First-principles data

1. C19H13BrO2 in P2_1: r2SCAN+rVV10 volume of the conventional unit cell (Z = 2) 704.9 Å³
2. Ga2MgSc2 in P4/mbm: PET-OMat-S (machine-learned potential) (remark: doubtful: it relaxed to a cell whose proportions differ from the given one's by over 8%) volume of the conventional unit cell 200.5 Å³, number of formula units Z 2, volume per atom 20.05 Å³